{"formula": "cubic Cu2ZrGa", "sg": "No. 225", "xc": "r2SCAN", "n(Ga 4p) per atom summed over filled states": 2.8, "band center ε_4p − EF of occupied Ga states [eV]": -3.62}
{"formula": "monoclinic W3VS5Se3", "sg": "No. 6", "case": "point defect W(Se)× (site 3 of 3), 24-atom simulation cell, with respect to the elemental phases", "xc": "r2SCAN+rVV10", "formation energy [eV]": 4.35}
{"formula": "double perovskite tricalcium tungstate (010) on cubic potassium selenide (110)", "xc": "r2SCAN+rVV10", "W_sep [J/m2]": 1.14, "shortest nearest-neighbour distance across the interface [Å]": 2.46, "interface dipole Δ [eV]": 2.12}
{"formula": "monoclinic CrVO4 (chromium vanadate)", "sg": "No. 13", "xc": "r2SCAN+U", "effective mass mn* for electrons 9° away from the c axis [m_0]": 1.1, "electron effective mass along the b axis [m_0]": 1.9, "electron effective mass m* along a direction tilted 9° from the reciprocal axis a* [m_0]": 2.5}
{"formula": "tetragonal CaAg2Ge2", "sg": "No. 139", "xc": "r2SCAN", "one-dimensional r.m.s. amplitude of vibration of calcium atoms at 0 K [Å]": 0.056, "one-dimensional r.m.s. amplitude of vibration of silver atoms at 0 K [Å]": 0.044, "one-dimensional r.m.s. amplitude of vibration of germanium atoms at 0 K [Å]": 0.044}
{"formula": "NbRhSi", "sg": "F-43m", "xc": "PBEsol", "wavenumber of the lowest-lying optical phonon at the Brillouin zone centre (negative if imaginary) [1/cm]": 251.9, "birefringence Δn (ne − no)": 0.000}
{"formula": "KNaS", "sg": "Pnma", "case": "Mn on Na's site", "xc": "r2SCAN with HSE06 band edges", "remark": "further charges may be stable", "number of unpaired spins in charge state +1": 5, "number of unpaired spins in charge state 0": 4}
{"formula": "LaMnSbO6", "sg": "Pna21", "xc": "r2SCAN", "formation enthalpy [eV atom⁻¹]": -2.36}
{"formula": "triclinic CsHgAsO4", "sg": "No. 2", "xc": "r2SCAN", "mean net atomic charge of Cs from Bader analysis [e]": 0.90, "mean net atomic charge of Hg from Bader analysis [e]": 1.08, "mean net atomic charge of As from Bader analysis [e]": 2.74, "mean net atomic charge of O from Bader analysis [e]": -1.18}
{"formula": "TaHg5", "sg": "P4/mmm", "case": "on the lattice of TaAu5", "xc": "PBEsol", "N(E) within ~0.2 eV of EF [states/eV per atom]": 0.505}
{"formula": "Cs4La3NpS8", "sg": "R-3m", "xc": "r2SCAN+rVV10", "cell volume per atom [Å³ per atom]": 31.8}
{"formula": "monoclinic C2H7N5O4", "sg": "No. 14", "xc": "HSE06", "theoretical direct band gap [eV]": 3.62, "theoretical E_gap with SO coupling [eV]": 3.54}